Formula & Symmetry & System & experiment & Method & Result \\
\hline
tetragonal AuIn$_{2}$Mg$_{2}$PdZr$_{2}$ & P-4m2, tetragonal & - & - & PBEsol+DMFT & γ 8.128 mJ/(mol K²) \\
cubic Ag$_{2}$AlMg$_{3}$ & Fd-3m, cubic & - & - & DFT (r2SCAN) & energy above the convex hull 0.0 meV/atom; E$_{coh}$ 2.58 eV atom⁻¹; DOS(E$_{F}$) 0.28 per eV per atom; γ$_{bare}$ 4.02 mJ/(mol K²); calculated density 4.60 g/cm^3 \\
Y2Pd3In5 & Cmc21 & - & - & DFT (r2SCAN) & energy above the convex hull 15 meV/atom; E$_{coh}$ 3.98 eV atom⁻¹; DOS(E$_{F}$) 0.44 per eV per atom; γ$_{bare}$ 10.4 mJ/(mol K²); calculated density 8.28 g/cm^3 \\
tetragonal B$_{2}$CLuNi$_{2}$ & I4/mmm, tetragonal & - & Sommerfeld coefficient 19.5 mJ/(mol K²) (single crystal) & PBEsol+DMFT & γ 9.720 mJ/(mol K²) \\
monoclinic Te$_{2}$V & C2/m, monoclinic & isolated sheet, layer count 1 & - & PBEsol+DMFT & γ 27.027 mJ/(mol K²) \\
Hf4Fe2Sn5 & P2/m & - & - & DFT (r2SCAN) & energy above the convex hull 103 meV/atom; E$_{coh}$ 4.83 eV atom⁻¹; DOS(E$_{F}$) 0.40 per eV per atom; γ$_{bare}$ 10.4 mJ/(mol K²); calculated density 10.55 g/cm^3; formation energy per atom including spin-orbit coupling -0.185 eV atom⁻¹ \\
tetragonal Co$_{2}$Cr$_{2}$NbV$_{3}$ & I4mm, tetragonal & - & - & PBEsol+DMFT & γ 31.488 mJ/(mol K²) \\
orthorhombic MoTa$_{5}$ & Cmmm, orthorhombic & - & - & PBEsol+DMFT & γ 15.840 mJ/(mol K²) \\
hexagonal AlCuY & P-62m, hexagonal & - & - & DFT (r2SCAN) & C$_{v}$(50 K) 19.5 J/(mol K); C$_{v}$(100 K) 46.5 J/(mol K); C$_{v}$(200 K) 65.4 J/(mol K); C$_{v}$(298 K) 70.2 J/(mol K); C$_{v}$(600 K) 73.8 J/(mol K); C$_{v}$(1000 K) 74.4 J/(mol K) \\
LaGe & Cmcm & - & - & r²SCAN, harmonic & DFT (r2SCAN) vibrational entropy at T = 298 K 82.4 J/(mol K); highest Γ-point phonon frequency without LO-TO splitting (r2SCAN) 182 cm⁻¹; wavenumber of the largest imaginary mode at the r²SCAN level (written as negative, 0 if absent) 0 cm⁻¹; r2SCAN wavenumber of the lowest Γ-point optical phonon (negative when imaginary) 75 cm⁻¹; average phonon frequency ⟨ω⟩ calculated with r2SCAN 116 cm⁻¹; zero-point energy (r2SCAN) 21.5 meV/atom \\
orthorhombic B$_{2}$Li$_{2}$Na$_{2}$O$_{5}$ & Cmcm, orthorhombic & - & - & DFT (r2SCAN) & C$_{v}$(50 K) 23 J/(mol K); C$_{v}$(100 K) 73 J/(mol K); C$_{v}$(200 K) 140 J/(mol K); C$_{v}$(298 K) 179 J/(mol K); C$_{v}$(600 K) 235 J/(mol K); C$_{v}$(1000 K) 257 J/(mol K) \\
cubic AmCdHg$_{2}$ & Fm-3m, cubic & - & - & DFT (r2SCAN) & E$_{coh}$ 1.45 eV atom⁻¹; DOS(E$_{F}$) 0.50 per eV per atom; γ$_{bare}$ 4.76 mJ/(mol K²); calculated density 12.9 g/cm^3; formation energy per atom including spin-orbit coupling -0.416 eV atom⁻¹ \\
tetragonal AlZr$_{3}$ & I4/mmm, tetragonal & - & AlZr3 (Pm-3m): density 5.971 g/cm³ (X-ray density) & DFT (r2SCAN) & energy above the convex hull 34 meV/atom; E$_{coh}$ 5.44 eV atom⁻¹; DOS(E$_{F}$) 0.94 per eV per atom; γ$_{bare}$ 8.84 mJ/(mol K²); calculated density 5.89 g/cm^3 \\
tetragonal B$_{2}$Co$_{2}$Tb & I4/mmm, tetragonal & - & - & DFT (r2SCAN) & energy above the convex hull 0.0 meV/atom; DOS(E$_{F}$) 0.29 per eV per atom; γ$_{bare}$ 3.40 mJ/(mol K²); calculated density 8.41 g/cm^3 \\
Sc2VTe4 & Cm & - & - & r²SCAN+rVV10 & S$_{vib}$ at 50 K 35.0 J/(mol K); S$_{vib}$ at 100 K 100.8 J/(mol K); S$_{vib}$ at 200 K 200.2 J/(mol K); S$_{vib}$ at 298 K 265.3 J/(mol K); S$_{vib}$ at 600 K 384.3 J/(mol K); S$_{vib}$ at 1000 K 473.2 J/(mol K) \\
tetragonal Al$_{4}$CoPt$_{2}$ & P4/mmm, tetragonal & - & - & PBEsol+DMFT & γ 20.839 mJ/(mol K²) \\